Simulation summary

PdK6Te2 [Immm, No. 71]; r²SCAN; electronic permittivity 3.97
In3Ag2 [P-3m1, No. 164], at the lattice parameters of Pd2In3; GGA-PBEsol; density of states within about 0.2 eV of the Fermi level 0.363 states/eV per atom; Drude plasma energy (mean over directions) 7.532 eV; Drude plasma energy (in the basal plane) 7.593 eV; Drude plasma energy (along c) 7.409 eV; resistivity times mean free path, ρλ (mean over directions) 9.925 10⁻¹⁶ Ω m²; resistivity times mean free path, ρλ (in the basal plane) 9.969 10⁻¹⁶ Ω m²
Pb2CO3F2 [C2, No. 5]; r2SCAN+rVV10; formation energy -1.89 eV per atom
CsCl-type LiHg [Pm-3m]; GGA-PBEsol; density of states within about 0.2 eV of the Fermi level 0.295 states/eV per atom; mean Fermi velocity 12.22 10⁵ m/s; shear modulus (Hill average) 20.88 GPa; Young's modulus (Hill average) 53.37 GPa; elastic constant C11 54.41 GPa; elastic constant C12 32.95 GPa
Pt2CaSr [Amm2, No. 38]; GGA-PBEsol; density 8.95 g/cm³; states at Fermi level 0.18 per eV per atom
GaZn2CuSe4 [Pmn21, No. 31]; r²SCAN; volume 22.3 Å³ per atom
Cr2OsO6 [P42/mnm]; r2SCAN+U; density 7.11 g/cm³
CrMo3 [Fm-3m]; GGA-PBE (remark: doubtful: it includes the strain energy of another functional's geometry); energy of mixing from Cr and Mo in the Im-3m structure 55.60 meV/atom
TlLuSe2 [R-3m, No. 166], O_i×, 28 atoms per supercell; r²SCAN; largest shift of a host atom 1.207 Å
K2HF [P4/mmm, No. 123], (110) in-plane biaxial strain of +1%; GGA-PBEsol; lowest optical phonon at the zone centre (negative if imaginary) 90.50 cm⁻¹; mean electronic relative permittivity 2.393; long-wavelength refractive index (mean over directions) 1.547
HfNb3N4 [P-6m2]; GGA-PBEsol; density of states within about 0.2 eV of the Fermi level 0.187 states/eV per atom; shear modulus (Hill average) 199.2 GPa; Young's modulus (Hill average) 495.8 GPa; elastic constant C11 601.1 GPa; elastic constant C12 197.9 GPa; elastic constant C13 165.3 GPa
MoTiHf2Si4 [Pmmm, No. 47], 12 GPa; GGA-PBE; calculated band gap 0.00 eV